{"compound": "Sc3CrO6", "space_group": "R-3", "method": "HSE06", "free path beyond which half of the heat is carried at 300 K by the Boltzmann equation in HSE06 [nm]": 64.1, "share of the heat-carrying phonons' scattering that is by four-phonon collisions at 300 K by the Boltzmann equation in HSE06 [%]": 2.4}